We ran PET-OMAD-S (machine-learned potential) on InNaO2 (R-3m, rhombohedral) and found that its absolute entropy at 298.15 K is 89.28 J/(mol K).
We ran r2SCAN+rVV10, harmonic, at constant volume on AsHgNa (Pbcm, orthorhombic) (element: Na) and found that its C_v (r2SCAN, harmonic, T = 298 K) is 72.6 J/(mol K).
When BGe3Zr5 (P6_3/mcm, hexagonal) is calculated with PBEsol, quasi-harmonic to first order, at constant pressure, with the electrons' part, if any, the C_p at 300 K (PBEsol) is 209.7 J/(mol K).
We ran a learned potential, quasi-harmonic to first order, at constant pressure, on a structure that the potential relaxed and DFT didn't on B4Co3Mn2 (Immm, orthorhombic) and found that its constant-pressure heat capacity at 300 K from a machine-learning potential is 170.1 J/(mol K).
Experiment gives NSc (Fm-3m) a linear thermal expansion coefficient of 8.1 10⁻⁶/K (Debye-Scherrer X-ray diffraction), a heat capacity of 37 J/(mol K) and a standard entropy of 30 J/(mol K). When cubic NSc is calculated with PET-OMAD-S (machine-learned potential), the directionally averaged linear coefficient of thermal expansion (CTE) at 300 K is 7.870 ppm/K, the Gruneisen gamma at 300 K is 1.641, the isobaric heat capacity at 300 K is 37.84 J/(mol K) and the absolute entropy at 298.15 K is 29.70 J/(mol K).
We ran PET-OMAD, quasi-harmonic to first order, at constant pressure (on a structure that the potential relaxed and DFT didn't) on Ca3Mg (Pm-3m, cubic) and found that its constant-pressure heat capacity at 300 K from a machine-learning potential is 99.6 J/(mol K).
We ran GGA-PBEsol on B3InP4 (P-4m2, tetragonal) and found that its lowest zone-center optical phonon frequency (negative if imaginary) is 67.72 cm-1, its directionally averaged linear coefficient of thermal expansion (CTE) at 300 K is 2.591 ppm/K, its Gruneisen gamma at 300 K is 0.490, its isobaric heat capacity at 300 K is 141.92 J/(mol K) and its absolute entropy at 298.15 K is 131.84 J/(mol K).
When Li3Tl7 (P6_3mc, hexagonal) is calculated with a learned potential, quasi-harmonic to first order, at constant pressure, on a structure that the potential relaxed and DFT didn't, the constant-pressure heat capacity at 300 K from a machine-learning potential is 253 J/(mol K).
When ScNi2In (Fm-3m) is calculated with PET-OMAD-S (machine-learned potential), the lowest zone-center optical phonon frequency (negative if imaginary) is 118.2 cm-1, the directionally averaged linear coefficient of thermal expansion (CTE) at 300 K is 13.93 ppm/K, the Gruneisen gamma at 300 K is 2.011, the isobaric heat capacity at 300 K is 97.04 J/(mol K) and the absolute entropy at 298.15 K is 137.84 J/(mol K).
We ran PET-OMAD-S (machine-learned potential) on Ga2AlN3 (P3m1) and found that its absolute entropy at 298.15 K is 88.44 J/(mol K).
When LiMg (P-6m2, hexagonal) is calculated with PET-OMAD-S (machine-learned potential), the lowest zone-center optical phonon frequency (negative if imaginary) is 154.2 cm-1, the directionally averaged linear coefficient of thermal expansion (CTE) at 300 K is 27.35 ppm/K, the linear thermal expansion coefficient perpendicular to the c axis at 300 K is 23.54 ppm/K, the α_c at 300 K is 34.96 ppm/K, the Gruneisen gamma at 300 K is 1.083 and the isobaric heat capacity at 300 K is 46.86 J/(mol K).
We ran a learned potential, harmonic, on a structure that the potential relaxed and DFT didn't on Ge2LaRe6 (P4/mmm, tetragonal) (element: Ge) and found that its upper-to-lower edge frequency ratio of the lowest phonon band gap (machine-learning potential, 1 if no gap) is 1.05, its E_ZP (ML potential) is 28.0 meV per atom, its vibrational entropy at 298 K from a machine-learning potential is 319.5 J/(mol K), its germanium phonon band centre from a machine-learned interatomic potential is 209 cm-1 and its single-axis rms vibrational amplitude of germanium at 298 K with a machine learning interatomic potential is 0.062 Å.
When Co2Cu3Li5O10 (C2/m, monoclinic) is calculated with harmonic phonons (r2SCAN+U, with PBEsol+U's Born charges), the ratio of upper to lower edge of the lowest phonon band gap (r2SCAN+U, 1 if no gap) is 1, the zero-point energy (r2SCAN+U) is 72.3 meV per atom, the vibrational entropy at 298 K (r2SCAN+U) is 292 J/(mol K) and the phonon heat capacity at 298 K in the harmonic approximation (r2SCAN+U) is 370 J/(mol K).
We ran PET-OMAD-S (machine-learned potential) on AgPt (P4/mmm, tetragonal) and found that its directionally averaged linear coefficient of thermal expansion (CTE) at 300 K is 12.49 ppm/K, its Gruneisen gamma at 300 K is 2.633, its isobaric heat capacity at 300 K is 49.74 J/(mol K) and its absolute entropy at 298.15 K is 79.82 J/(mol K).
When ordered Cd0.5Mg0.5Se (P3m1, trigonal) is calculated with PET-OMAD-S (machine-learned potential), the absolute entropy at 298.15 K is 78.48 J/(mol K).
When Y2MgRh (Fm-3m) is calculated with a learned potential, quasi-harmonic to first order, at constant pressure, on a structure that the potential relaxed and DFT didn't, the constant-pressure heat capacity at 300 K from a machine-learning potential is 97.2 J/(mol K).
We ran GGA-PBEsol on Hf2NbCN2 (I4mm) and found that its lowest zone-center optical phonon frequency (negative if imaginary) is 130.1 cm-1, its directionally averaged linear coefficient of thermal expansion (CTE) at 300 K is 7.168 ppm/K, its Gruneisen gamma at 300 K is 2.176, its isobaric heat capacity at 300 K is 118.80 J/(mol K) and its absolute entropy at 298.15 K is 136.02 J/(mol K).
When ordered Mg0.5Zn0.5O (P4/mmm, tetragonal) is calculated with GGA-PBEsol, the directionally averaged linear coefficient of thermal expansion (CTE) at 300 K is 12.05 ppm/K, the Gruneisen gamma at 300 K is 1.797, the isobaric heat capacity at 300 K is 41.14 J/(mol K) and the absolute entropy at 298.15 K is 37.54 J/(mol K).
When CPbSc3 (Pm-3m, cubic) is calculated with GGA-PBEsol, the lowest zone-center optical phonon frequency (negative if imaginary) is 126.3 cm-1, the directionally averaged linear coefficient of thermal expansion (CTE) at 300 K is 8.640 ppm/K, the Gruneisen gamma at 300 K is 1.365, the isobaric heat capacity at 300 K is 111.35 J/(mol K) and the absolute entropy at 298.15 K is 137.35 J/(mol K).
When O4VYb2 (P4_2/ncm, tetragonal) is calculated with a learned potential, harmonic, at constant volume, on a structure that the potential relaxed and DFT didn't, the lattice specific heat C_v at 298 K (harmonic phonons, ML potential) is 142.8 J/(mol K).
We ran PET-OMAD-S (machine-learned potential) on Al2Ti (Cmcm, orthorhombic) and found that its lowest zone-center optical phonon frequency (negative if imaginary) is 172.0 cm-1, its directionally averaged linear coefficient of thermal expansion (CTE) at 300 K is 11.68 ppm/K, its Gruneisen gamma at 300 K is 1.466, its isobaric heat capacity at 300 K is 67.83 J/(mol K) and its absolute entropy at 298.15 K is 73.08 J/(mol K).
When Si4VW (P4/mmm, tetragonal) is calculated with GGA-PBEsol, the lowest zone-center optical phonon frequency (negative if imaginary) is 194.2 cm-1, the directionally averaged linear coefficient of thermal expansion (CTE) at 300 K is 7.071 ppm/K, the linear thermal expansion coefficient perpendicular to the c axis at 300 K is 6.929 ppm/K, the α_c at 300 K is 7.354 ppm/K, the Gruneisen gamma at 300 K is 1.611 and the isobaric heat capacity at 300 K is 129.42 J/(mol K).
We ran a learned potential, harmonic, on a structure that the potential relaxed and DFT didn't on CaCu2Pr (Fm-3m, cubic) and found that its upper-to-lower edge frequency ratio of the lowest phonon band gap (machine-learning potential, 1 if no gap) is 1.28, its E_ZP (ML potential) is 20.7 meV per atom and its vibrational entropy at 298 K from a machine-learning potential is 172.4 J/(mol K).
We ran PET-OMAD-S (machine-learned potential) on CsCl-type InY and found that its directionally averaged linear coefficient of thermal expansion (CTE) at 300 K is 16.14 ppm/K, its Gruneisen gamma at 300 K is 1.793, its isobaric heat capacity at 300 K is 49.92 J/(mol K) and its absolute entropy at 298.15 K is 87.90 J/(mol K).